monoclinic Ga2O3: theory against experiment

Entropy at 300 K: calculated: DFT-PBEsol 89.95 J/(K mol Ga2O3); PET-OMAD-S (machine-learned potential) 91 J/(K mol Ga2O3); DFT-r2SCAN 85.95 J/(K mol Ga2O3) | expt.: 84.78 J/(mol K) (standard entropy, 298 K); 85 J/(mol K) (standard entropy, β, monoclinic)
Lattice thermal conductivity at 300 K: calculated: PET-OMAD-S (machine-learned potential) 15.56 W/(m K); Boltzmann equation in PBEsol 16.24 W/(m K); Boltzmann equation in the hybrid HSE06, by the Boltzmann equation in HSE06 16.35 W/(m K); DFT-r2SCAN 17.92 W/(m K); DFT-PBEsol 16.4 W/(m K); Boltzmann equation in r2SCAN 17.52 W/(m K); Slack's formula on r2SCAN's elastic constants 8.96 W/(m K); Boltzmann equation in the hybrid HSE06 16.35 W/(m K); PET-MAD-S 1.6 (machine-learned potential) 16.5 W/(m K); PET-OMat-S (machine-learned potential) 13.92 W/(m K) | expt.: 0.2 W/(cm K), or 20 W/(m K) (thermal conductivity, β); 21 W/(m K) (thermal conductivity, β)
Density: calculated: PBE0 5.92 g/cm³; HSE06+D3 6.03 g/cm³; DFT-PBE 5.676 g/cm³; r2SCAN0 6.05 g/cm³; DFT-r2SCAN 5.93 g/cm³; r2SCAN+rVV10 5.98 g/cm³; DFT (LDA) 6.069 g/cm³; r2SCANh 5.98 g/cm³; DFT-HSE06 5.91 g/cm³; DFT-PBEsol 5.885 g/cm³ | expt.: 5.88 g/cm³ (beta)